Calculated properties

formula & space group & case & functional & mean NN distance [angstrom] & minimum distance from S to its nearest neighbors [angstrom] & d$_{max}$ from S to its first coordination shell [angstrom] \\
\hline
Mg2Cd3S4Se & R3m & +1.5% biaxial strain in the (10-10) plane, other dimensions held & HSE & 2.536 & 2.478 & 2.580 \\